Q: What does DFT (PBE) give for orthorhombic HfV2 [Imma, #74]?
A: The total magnetic moment is 0.00 μB per formula unit.

Q: What does r2SCAN meta-GGA give for the iron tin sulfide Fe3Sn2S2 [R-3m, #166]?
A: The total magnetic moment is 7.37 μB per formula unit.

Task: estimate the r2SCAN+rVV10 result for the lithium calcium silicide LiCaSi [P-6m2, #187].
Answer: total magnetic moment 0.00 μB per formula unit

Q: What does DFT (PBEsol) give for intermetallic Ni9ZnIn2 [P4/mmm, #123] (remark: another spin order may be lower)?
A: The total magnetic moment is 2.61 μB per formula unit.

Q: What does r2SCAN+rVV10 give for the hafnium zirconium antimonide HfZr2Sb4 [I-42d, #122]?
A: The total magnetic moment is 0.00 μB per formula unit.

Q: What does r2SCAN+U give for V3O7 (trivanadium heptaoxide) [P1, #1]?
A: The total magnetic moment is 0.00 μB per formula unit.

Task: estimate the DFT-LDA result for V2Cr2Al5 [Immm] (remark: another spin order may be lower).
Answer: total magnetic moment 1.44 μB per formula unit

Q: What does r2SCAN+U give for the lithium magnesium cobalt oxide Li4MgCo3O8 [C2/m, #12]?
A: The total magnetic moment is 0.00 μB per formula unit.

Q: What does r2SCAN+D4 give for PSI3 [Pnma, #62]?
A: The total magnetic moment is 0.00 μB per formula unit.

Task: estimate the r2SCAN+rVV10 result for CaCl2 [Pa-3].
Answer: total magnetic moment 0.00 μB per formula unit

Q: What does DFT-LDA give for intermetallic CoAg [R-3m, #166] (remark: another spin order may be lower)?
A: The total magnetic moment is 1.62 μB per formula unit.

Task: estimate the r2SCAN meta-GGA result for Mg8Hg4Ti8O11 [P-3m1] (remark: the magnetic order is undecided).
Answer: total magnetic moment 0.00 μB per formula unit

Task: estimate the r2SCAN meta-GGA result for the scandium silicide ScSi3 [Imma, #74].
Answer: total magnetic moment 0.00 μB per formula unit

Task: estimate the HSE03 result for the silver neodymium oxide AgNdO2 [I4_1/amd, #141] (remark: another spin order may be lower).
Answer: total magnetic moment 3.0 μB per formula unit

Q: What does r2SCAN meta-GGA give for the yttrium rhodium germanide YRh4Ge6 [I-42m, #121]?
A: The total magnetic moment is 0.00 μB per formula unit.

Task: estimate the DFT (PBEsol) result for Y4AuN3 [R-3m] (remark: the magnetic order is undecided).
Answer: total magnetic moment 0.79 μB per formula unit